Computed values

Calculations on the (100) surface plane of KCa(NH$_2$)$_3$ [P2$_1$/c] (terminated by a half layer of H, with a half layer of H and N beneath) with r2SCAN yield an isotropic surface stress f (tensile positive) of 0.2 N/m.